Rb2ZnCl4 (space group Pnma) by r2SCAN+rVV10 → field gradient Vzz (Zn) 0.92 ×10²¹ V/m², field gradient's asymmetry (Zn) 0.79, quadrupole coupling size (Zn) 2.71 MHz, highest NQR line (Zn) 0.742 MHz
NaLuRuH6 (space group F-43m) by r2SCAN meta-GGA → field gradient Vzz (Na) 0.00 ×10²¹ V/m², field gradient Vzz (Lu) 0.00 ×10²¹ V/m², field gradient Vzz (Ru) 0.00 ×10²¹ V/m², field gradient Vzz (H) 0.89 ×10²¹ V/m², field gradient's asymmetry (H) 0.24, quadrupole coupling size (H) 0.061 MHz
Be₂Li₂RbH₇ (space group Pnma) by r2SCAN meta-GGA → field gradient Vzz (Rb) -3.21 ×10²¹ V/m², field gradient's asymmetry (Rb) 0.25, quadrupole coupling size (Rb) 10.4 MHz, highest NQR line (Rb) 5.24 MHz, field gradient Vzz (Li) 0.06 ×10²¹ V/m², field gradient's asymmetry (Li) 0.66
BiNa₂SbS₄ (space group P2/m) by r2SCAN meta-GGA → field gradient Vzz (Bi) 3.65 ×10²¹ V/m², field gradient's asymmetry (Bi) 0.10, quadrupole coupling size (Bi) 37.2 MHz, highest NQR line (Bi) 6.19 MHz, field gradient Vzz (Sb) 1.49 ×10²¹ V/m², field gradient's asymmetry (Sb) 0.21
GaAgCoLa₂ (space group P2₁/m) by r2SCAN meta-GGA → field gradient Vzz (Co) 3.30 ×10²¹ V/m², field gradient's asymmetry (Co) 0.18, quadrupole coupling size (Co) 33.6 MHz, highest NQR line (Co) 7.17 MHz, field gradient Vzz (Ag) 9.02 ×10²¹ V/m², field gradient's asymmetry (Ag) 0.14
Sn5TeSe4 (space group C2/m) by r2SCAN+rVV10 → field gradient Vzz (Te) -4.81 ×10²¹ V/m², field gradient's asymmetry (Te) 0.74
RuNi₂Ta (space group I4/mmm) by r2SCAN meta-GGA → field gradient Vzz (Ta) -1.02 ×10²¹ V/m², field gradient's asymmetry (Ta) 0.00, quadrupole coupling size (Ta) 78.0 MHz, highest NQR line (Ta) 16.7 MHz, field gradient Vzz (Ni) -2.99 ×10²¹ V/m², field gradient's asymmetry (Ni) 0.00
Cu₃CaP₂ (space group C2/m) by r2SCAN meta-GGA → field gradient Vzz (Ca) -0.62 ×10²¹ V/m², field gradient's asymmetry (Ca) 0.14, quadrupole coupling size (Ca) 0.613 MHz, highest NQR line (Ca) 0.131 MHz
FeScGe (space group P6̄2m) by r2SCAN meta-GGA → field gradient Vzz (Sc) 0.52 ×10²¹ V/m², field gradient's asymmetry (Sc) 0.76, quadrupole coupling size (Sc) 2.77 MHz, highest NQR line (Sc) 0.557 MHz, field gradient Vzz (Fe) -2.90 ×10²¹ V/m², field gradient's asymmetry (Fe) 0.65
NbFeN (space group P4/nmm) by r2SCAN meta-GGA → field gradient Vzz (N) 1.50 ×10²¹ V/m², field gradient's asymmetry (N) 0.00, quadrupole coupling size (N) 0.742 MHz, highest NQR line (N) 0.557 MHz
GaMn₂Zr₃ (space group P4/mmm) by r2SCAN meta-GGA → field gradient Vzz (Mn) -1.11 ×10²¹ V/m², field gradient's asymmetry (Mn) 0.00, quadrupole coupling size (Mn) 8.85 MHz, highest NQR line (Mn) 2.65 MHz, field gradient Vzz (Ga) -7.40 ×10²¹ V/m², field gradient's asymmetry (Ga) 0.00
Co2(SeO3)F2 (space group Pnma) by r2SCAN+U → field gradient Vzz (Co) 9.21 ×10²¹ V/m², field gradient's asymmetry (Co) 0.67, quadrupole coupling size (Co) 93.5 MHz, highest NQR line (Co) 19.1 MHz, field gradient Vzz (Se) -37.0 ×10²¹ V/m², field gradient's asymmetry (Se) 0.01
Cs2H3AsSeO8 (space group P-1) by r2SCAN meta-GGA → field gradient Vzz (As) -11.1 ×10²¹ V/m², field gradient's asymmetry (As) 0.34, quadrupole coupling size (As) 83.2 MHz, highest NQR line (As) 42.4 MHz, field gradient Vzz (Se) 5.96 ×10²¹ V/m², field gradient's asymmetry (Se) 0.38
clinopyroxene LiGe₂VO₆ by r2SCAN+U → field gradient Vzz (Li) 0.05 ×10²¹ V/m², field gradient's asymmetry (Li) 0.67, quadrupole coupling size (Li) 0.049 MHz, highest NQR line (Li) 0.026 MHz, field gradient Vzz (V) -7.74 ×10²¹ V/m², field gradient's asymmetry (V) 0.14
BaZnC₂O₆ (space group R3̄) by r2SCAN meta-GGA → field gradient Vzz (Ba) -0.84 ×10²¹ V/m², field gradient's asymmetry (Ba) 0.00, quadrupole coupling size (Ba) 4.78 MHz, highest NQR line (Ba) 2.39 MHz, field gradient Vzz (Zn) 0.47 ×10²¹ V/m², field gradient's asymmetry (Zn) 0.00
PdY₃Ge₂ (space group Pnma) by r2SCAN meta-GGA → field gradient Vzz (Pd) 18.6 ×10²¹ V/m², field gradient's asymmetry (Pd) 0.17, quadrupole coupling size (Pd) 296 MHz, highest NQR line (Pd) 88.5 MHz
RhRuCoV (space group Pmmm) by r2SCAN meta-GGA → field gradient Vzz (V) 0.85 ×10²¹ V/m², field gradient's asymmetry (V) 0.00, quadrupole coupling size (V) 1.07 MHz, highest NQR line (V) 0.230 MHz, field gradient Vzz (Co) -1.74 ×10²¹ V/m², field gradient's asymmetry (Co) 0.91
Pd₂MgSrGe₂ (space group P3̄m1) by r2SCAN meta-GGA → field gradient Vzz (Sr) -1.86 ×10²¹ V/m², field gradient's asymmetry (Sr) 0.00, quadrupole coupling size (Sr) 13.7 MHz, highest NQR line (Sr) 2.29 MHz, field gradient Vzz (Mg) 1.43 ×10²¹ V/m², field gradient's asymmetry (Mg) 0.00
MgSr₂P₂ (space group Ibam) by r2SCAN+rVV10 → field gradient Vzz (Sr) -4.85 ×10²¹ V/m², field gradient's asymmetry (Sr) 0.43, quadrupole coupling size (Sr) 35.8 MHz, highest NQR line (Sr) 5.88 MHz, field gradient Vzz (Mg) 0.59 ×10²¹ V/m², field gradient's asymmetry (Mg) 0.25
NaNb₄P₆O₂₄ (space group R3̄) by r2SCAN meta-GGA → field gradient Vzz (Na) -0.80 ×10²¹ V/m², field gradient's asymmetry (Na) 0.07, quadrupole coupling size (Na) 2.02 MHz, highest NQR line (Na) 1.01 MHz, field gradient Vzz (P) 1.25 ×10²¹ V/m², field gradient's asymmetry (P) 0.20
CdSrPF (space group P4/nmm) by r2SCAN meta-GGA → field gradient Vzz (Sr) 3.48 ×10²¹ V/m², field gradient's asymmetry (Sr) 0.00, quadrupole coupling size (Sr) 25.6 MHz, highest NQR line (Sr) 4.27 MHz, field gradient Vzz (Cd) -2.00 ×10²¹ V/m², field gradient's asymmetry (Cd) 0.00
C₁₀H₈Br₂N₂Pd (space group C2/c) by r2SCAN+rVV10 → field gradient Vzz (N) -4.00 ×10²¹ V/m², field gradient's asymmetry (N) 0.11, quadrupole coupling size (N) 1.98 MHz, highest NQR line (N) 1.54 MHz, field gradient Vzz (Br) 41.5 ×10²¹ V/m², field gradient's asymmetry (Br) 0.11
Pd₄MnBa₂As₃ (space group P4̄m2) by r2SCAN meta-GGA → field gradient Vzz (Ba) -2.01 ×10²¹ V/m², field gradient's asymmetry (Ba) 0.14, quadrupole coupling size (Ba) 11.5 MHz, highest NQR line (Ba) 5.75 MHz, field gradient Vzz (Mn) 4.08 ×10²¹ V/m², field gradient's asymmetry (Mn) 0.00
C₁₅H₁₃IN₂OS (space group P1̄) by r2SCAN+rVV10 → field gradient Vzz (O) -14.9 ×10²¹ V/m², field gradient's asymmetry (O) 0.17, quadrupole coupling size (O) 9.24 MHz, highest NQR line (O) 2.76 MHz, field gradient Vzz (S) 20.1 ×10²¹ V/m², field gradient's asymmetry (S) 0.95
CuIrRh₄ (space group C2/m) by r2SCAN meta-GGA → field gradient Vzz (Cu) -0.53 ×10²¹ V/m², field gradient's asymmetry (Cu) 0.24, quadrupole coupling size (Cu) 2.84 MHz, highest NQR line (Cu) 1.43 MHz
BeAc₂BaS₅ (space group I4/mcm) by r2SCAN meta-GGA → field gradient Vzz (Ba) -5.01 ×10²¹ V/m², field gradient's asymmetry (Ba) 0.00, quadrupole coupling size (Ba) 28.6 MHz, highest NQR line (Ba) 14.3 MHz, field gradient Vzz (Be) -0.075 ×10²¹ V/m², field gradient's asymmetry (Be) 0.00
Au₈Ag₂Ta (space group Immm) by r2SCAN meta-GGA → field gradient Vzz (Ta) 9.19 ×10²¹ V/m², field gradient's asymmetry (Ta) 0.71, quadrupole coupling size (Ta) 704 MHz, highest NQR line (Ta) 143 MHz, field gradient Vzz (Ag) -4.11 ×10²¹ V/m²
SrLi₄N₂ (space group I4₁/amd) by r2SCAN meta-GGA → field gradient Vzz (Sr) -7.90 ×10²¹ V/m², field gradient's asymmetry (Sr) 0.00, quadrupole coupling size (Sr) 58.2 MHz, highest NQR line (Sr) 9.70 MHz, field gradient Vzz (N) -0.60 ×10²¹ V/m², field gradient's asymmetry (N) 0.88
Mn₂TiB₂ (space group I4/mmm) by r2SCAN meta-GGA → field gradient Vzz (Ti) -3.98 ×10²¹ V/m², field gradient's asymmetry (Ti) 0.00, quadrupole coupling size (Ti) 23.8 MHz, highest NQR line (Ti) 5.10 MHz, field gradient Vzz (Mn) 4.46 ×10²¹ V/m², field gradient's asymmetry (Mn) 0.00
Ba2YIn2Bi4 (space group C2/m) by r2SCAN+rVV10 → field gradient Vzz (In) 7.27 ×10²¹ V/m², field gradient's asymmetry (In) 0.93, quadrupole coupling size (In) 136 MHz, highest NQR line (In) 20.9 MHz
YGeS (space group P4/nmm) by r2SCAN meta-GGA → field gradient Vzz (S) -2.56 ×10²¹ V/m², field gradient's asymmetry (S) 0.00, quadrupole coupling size (S) 4.29 MHz, highest NQR line (S) 2.15 MHz
omeiite (OsAs₂) (space group Pnnm) by r2SCAN meta-GGA → field gradient Vzz (As) -16.5 ×10²¹ V/m², field gradient's asymmetry (As) 0.47, quadrupole coupling size (As) 124 MHz, highest NQR line (As) 64.1 MHz